Within SCAN+rVV10, AgAuSnO2 (C2/c, monoclinic) is found to have a volume of the conventional unit cell (Z = 4) of 327.6 Å³ and a volume per atom of 16.38 Å³.
Within r2SCAN, BaY2ZnSe5 (I4/mcm) is found to have a unit cell volume (Z = 4) of 912.0 Å³.
Within optB86b-vdW, AgGaTe2 (I-42d) is found to have a unit cell volume (16 atoms) of 492.3 Å³.
Yb2Cu2In (P4/mbm, tetragonal) was studied in r2SCAN, where its volume of the conventional unit cell (Z = 2) equals 209.5 Å³ and its volume per atom equals 20.95 Å³.
La4NiN (Cmc21, orthorhombic) was studied in r2SCAN, where its cell volume equals 646.8 Å³ and its number of atoms in the cell equals 24.
Within MACE-MPA-0 (machine-learned potential), Ta2W3Nb (Cmm2, orthorhombic) is found to have a conventional cell volume of 205.8 Å³ and a number of atoms in the cell of 12.
Within PBEsol, BaRu2Sb2 (I4/mmm, tetragonal) is found to have a unit cell volume of 234.0 Å³ and a number of formula units Z of 2.
CaCu5-type SrCu5 (P6/mmm) was studied in r2SCAN, where its cell volume V (Z = 1) equals 93.84 Å³ and its volume per atom equals 15.64 Å³.
BaSO4 (I-42m, tetragonal) was studied in PBE, where its unit cell volume (Z = 2) equals 205.9 Å³.
Within r²SCAN+U, Fe3(BO3)F3 (P63/m, hexagonal) is found to have a volume of the unit cell of 228.6 Å³, a number of formula units Z of 2 and a volume per atom of 11.43 Å³.
Ca3MgB16 (Pm, monoclinic) was studied in SevenNet-l3i5 (machine-learned potential), where its unit cell volume equals 194.2 Å³ and its number of atoms in the cell equals 20.
ZrCoAl (Amm2) was studied in PBE, where its cell volume V equals 372.2 Å³, its number of atoms in the cell equals 24 and its volume per atom equals 15.51 Å³.
Within r2SCAN, LiMnAs (P4/nmm, tetragonal) is found to have a cell volume of 104.4 Å³, a number of atoms in the cell of 6 and a volume per atom of 17.40 Å³.
TiRh4 (I4/mmm, tetragonal) was studied in LDA, where its volume of the unit cell (Z = 2) equals 135.5 Å³ and its volume per atom equals 13.55 Å³.
MoSeS (P-6m2, hexagonal) was studied in PBE+D3(BJ), where its unit cell volume equals 221.2 Å³, its number of formula units Z equals 4 and its volume per atom equals 18.44 Å³.
ZrTiMoN3 (P3m1, trigonal) was studied in PET-OMat-S (machine-learned potential), where its cell volume equals 63.51 Å³, its number of atoms in the cell equals 6 and its volume per atom equals 10.58 Å³.
Within r²SCAN+U+rVV10, CsTl2MnCl5 (I4/mcm, tetragonal) is found to have a conventional cell volume (Z = 4) of 1061 Å³.
Within PBEsol, Si6C5Ge (Cm) is found to have a cell volume V (Z = 2) of 282.6 Å³.
Within r2SCAN, Li6TiSi (P4/nmm, tetragonal) is found to have a volume of the unit cell of 294.9 Å³, a number of atoms in the cell of 16 and a volume per atom of 18.43 Å³.
Within Stillinger-Weber (force field), Zn2SeTe (P-4m2, tetragonal) is found to have a conventional cell volume of 102.5 Å³ and a number of atoms in the cell of 4.
Ba2HfO4 (I4/mmm, tetragonal) was studied in SevenNet-0 (machine-learned potential), where its cell volume equals 239.8 Å³ and its number of formula units Z equals 2.
Ti3VTe6 (R-3, rhombohedral) was studied in PET-OMat-S (machine-learned potential), where its cell volume (hexagonal axes) equals 749.7 Å³ and its number of atoms in the cell equals 30.
Within PBE, Al3NbC4 (Cmmm, orthorhombic) is found to have a volume of the unit cell of 163.2 Å³, a number of formula units Z of 2 and a volume per atom of 10.20 Å³.
Ba2AgAs (Fm-3m, cubic) was studied in r2SCAN, where its unit-cell volume (Z = 4) equals 518.0 Å³ and its volume per atom equals 32.37 Å³.
AgFeSe2 (Pna21, orthorhombic) was studied in r²SCAN+rVV10, where its unit cell volume (16 atoms) equals 378.7 Å³ and its volume per atom equals 23.67 Å³.
Within LDA, Mg4SeTe3 (P3m1, trigonal) is found to have a unit-cell volume (8 atoms) of 244.9 Å³ and a volume per atom of 30.61 Å³.
BiTa7O19 (P-6c2) was studied in HSE06, where its unit cell volume (54 atoms) equals 670.1 Å³.
Fe14InSn (P4/mmm) was studied in r2SCAN, where its unit-cell volume equals 208.6 Å³ and its number of formula units Z equals 1.
Within BEEF-vdW, AgSbAsF12 (P1, triclinic) is found to have a unit-cell volume of 226.8 Å³ and a number of formula units Z of 1.
Within r2SCAN, Zn4PS2Cl (I4/mmm, tetragonal) is found to have a cell volume of 271.8 Å³ and a number of atoms in the cell of 16.
CsRbGe2F6 (Pm) was studied in PET-MAD-S 1.6 (machine-learned potential), where its volume of the unit cell equals 210.0 Å³ and its number of formula units Z equals 1.
CsPu(AsO4)2 (P-3, trigonal) was studied in r2SCAN, where its conventional cell volume equals 225.5 Å³ and its number of formula units Z equals 1.